crystal  symmetry  theory  average first-shell bond length around the Sb site [Å]
CsSbH  C2/m  r²SCAN  1.749